First-principles data

MS-PBEl run on orthorhombic V2TaSi6 in C222 finished: unit cell volume = 239.2 Å³, number of atoms in the cell = 18